[GW (G₀W₀@r2SCAN)] Ca2NBr in R-3m: theoretical electronic band gap = 4.12 eV
[PET-OMAD-S+D3(BJ) (machine-learned potential)] RbCuS in I4/mmm, started as I4/mmm: mean atomic volume = 29.0 Å³/atom
[DFT (r2SCAN)] Cr2VS4 in Pbam: average Bader volume of Cr = 9.6 Å³, average Bader volume of V = 10.0 Å³, average Bader volume of S = 22.3 Å³
[DFT (r2SCAN)] Ag2Cr3TaS8 in R-3m: ΔHf = -0.89 eV atom⁻¹